## Tl2NiO4 (Ima2)
DFT-HSE06 results
maximum magnitude of the atomic-sphere moment μ(Ni): 1.72 Bohr magnetons